DFT results

ZnCdSSe [P3m1] was studied in PBE+D3(BJ), where its cell volume (8 atoms) equals 189.5 Å³.

BiMg2O6As [Cmcm] was studied in DFT-HSE06, where its cell volume (Z = 4) equals 526.4 Å³ and its volume per atom equals 13.16 Å³.

Within r²SCAN+D3, D8m pentamolybdenum trisilicide is found to have a cell volume of 448.6 Å³ and a number of atoms in the cell of 32.

Tb4Se3 [R-3m] was studied in r²SCAN+rVV10, where its cell volume (hexagonal axes, 21 atoms) equals 535.5 Å³ and its volume per atom equals 25.50 Å³.

ZnRbSbI6 [P312] was studied in DFT-PBEsol, where its cell volume (9 atoms) equals 395.1 Å³.

Tc3AlO12 [R3c] was studied in DFT-r2SCAN, where its cell volume (hexagonal axes) equals 1611 Å³ and its number of formula units Z equals 6.

Within DFT-HSE06, Ba6MgCu [I4/mmm] is found to have a cell volume (16 atoms) of 835.5 Å³.

Within DFT-PBEsol, PdRuNb6 [Pm-3] is found to have a cell volume of 134.1 Å³ and a number of atoms in the cell of 8.

Within DFT-r2SCAN, La6GdSe8 [Fm-3m] is found to have a cell volume (60 atoms) of 1795 Å³.

GaInN2 [Pmc2_1] was studied in PET-MAD-S 1.6+D3(BJ) (machine-learned potential), where its cell volume equals 105.7 Å³ and its number of formula units Z equals 2.

Within r²SCAN+rVV10, hcp platinum [P6_3/mmc] is found to have a cell volume (2 atoms) of 30.68 Å³ and a volume per atom of 15.34 Å³.

Within r²SCAN+rVV10, Cr3C [Pnma] is found to have a cell volume of 151.9 Å³ and a number of formula units Z of 4.